DFT results

Sn₅GeO₁₂ (Pmmm), V_O× center, O-rich limit by r²SCAN+rVV10 => formation energy 3.16 eV
C₁₆H₁₄F₆N₄O₆S₂Te₂ (P-1) by r²SCAN+rVV10 => electron effective mass 3.60 m_e
Ga3Al3O8 (Cm) by r2SCAN meta-GGA => formation energy -2.60 eV/atom
La5CS4, (110) film, about 13 Å thick ({210} on the underlying cubic axes), with Y for the outermost La by DFT (PBEsol) => work function 2.76 eV
Bi₂TeO₆ (Cmce) by GLLB-SC => theoretical band gap 2.73 eV
RuAgF₆ (ruthenium silver fluoride) (R-3) by SCAN => largest spin moment on one atom 2.058 μB
Rh₂Se₃O₉ (P6₃/m) by r2SCAN meta-GGA (remark: without LO-TO splitting) => highest zone-center phonon 869 cm-1
SrCaN₄ (strontium calcium nitride) (C2) by HSE06 hybrid DFT => theoretical least direct gap 0.99 eV
Sn₂₅Sb₂S₅₁ (P3) by HSE06+D3 => theoretical band gap 0.91 eV
Ti₃TaMn₈ intermetallic (P3m1) by r2SCAN meta-GGA => resistivity times mean free path along worst axis 65.0 ×10⁻¹⁶ Ω m²
Bi₃GeS₆ (Cmc2₁) by r²SCAN+rVV10 => shear modulus 14 GPa, Young's modulus 39 GPa
Mn₄NiAuN₂ (manganese nickel gold nitride) (P-6m2) by r2SCAN meta-GGA => log moment slope with log volume 0.61, hydrostatic bulk modulus 142 GPa
YLuNb₂O₈ (yttrium lutetium niobium oxide) (C2) by r2SCAN meta-GGA => mean electronic relative permittivity 4.543, long-wavelength refractive index (mean over directions) 2.131
MgHfSn₂ intermetallic (R-3m), (10-10) facet, 4.8 Å thick film by HSE06 hybrid DFT => theoretical band gap 0.00 eV
Zr4Co2In3Ga2 (P2/m) by r2SCAN meta-GGA => plasma frequency 2.62 eV, rms Fermi velocity 3.75 ×10⁵ m/s, resistivity times mean free path 28.3 ×10⁻¹⁶ Ω m², lowest plasma frequency 1.64 eV, highest plasma frequency 3.57 eV, resistivity times mean free path along best axis 16.5 ×10⁻¹⁶ Ω m²
RbLiSm₂S₄ (rubidium lithium samarium sulfide) (Cmcm) by r²SCAN+rVV10 (remark: 4f levels left out) => energy above hull 0.0 meV/atom, density 4.36 g/cm³